## Cs2Np2VSe6 [C2/m]
r²SCAN+rVV10 shifted to the HSE06 gap results
theoretical optical absorption onset relative to Eg: 0.05 eV
threshold energy for direct absorption of 10 per micrometer: 1.98 eV
α_dir(589 nm): 19 per μm
ideal solar cell efficiency η (thickness L = 0.5 μm, direct absorption): 31.0 %

## NaInNpBr6 [P-31c]
r²SCAN+rVV10 shifted to the HSE06 gap results
theoretical optical absorption onset relative to Eg: 0.22 eV
threshold energy for direct absorption of 10 per micrometer: 1.76 eV
α_dir(589 nm): 1.3 per μm
ideal solar cell efficiency η (thickness L = 0.5 μm, direct absorption): 19.8 %

## YAuSnS3 [Pnma]
r²SCAN shifted to the HSE06 gap results
theoretical optical absorption onset relative to Eg: 0.92 eV
threshold energy for direct absorption of 10 per micrometer: 2.06 eV
α_dir(589 nm): 12 per μm
ideal solar cell efficiency η (thickness L = 0.5 μm, direct absorption): 10.5 %

## CoAuS2 [P6_3/mmc]
r²SCAN shifted to the HSE06 gap results
theoretical optical absorption onset relative to Eg: 1.09 eV
threshold energy for direct absorption of 10 per micrometer: 2.49 eV
α_dir(589 nm): 0.00 per μm
ideal solar cell efficiency η (thickness L = 0.5 μm, direct absorption): 6.9 %

## RaFeO2Br [Cmcm]
r²SCAN+U shifted to the HSE06 gap results
theoretical optical absorption onset relative to Eg: 1.46 eV
threshold energy for direct absorption of 10 per micrometer: 3.58 eV
α_dir(589 nm): 0.13 per μm
ideal solar cell efficiency η (thickness L = 0.5 μm, direct absorption): 5.6 %

## C32H16GeI2N8 [P-1]
r²SCAN+rVV10 shifted to the HSE06 gap results
theoretical optical absorption onset relative to Eg: 0.00 eV
threshold energy for direct absorption of 10 per micrometer: 1.47 eV

## V2O2F3 [P-1]
r²SCAN+U shifted to the HSE06 gap results
theoretical optical absorption onset relative to Eg: 0.13 eV
threshold energy for direct absorption of 10 per micrometer: 2.29 eV
α_dir(589 nm): 0.00 per μm
ideal solar cell efficiency η (thickness L = 0.5 μm, direct absorption): 17.7 %

## Ba3Si2As4 [C2/c]
r²SCAN+rVV10 shifted to the HSE06 gap results
theoretical optical absorption onset relative to Eg: 0.30 eV
threshold energy for direct absorption of 10 per micrometer: 2.06 eV
α_dir(589 nm): 11 per μm
ideal solar cell efficiency η (thickness L = 0.5 μm, direct absorption): 23.4 %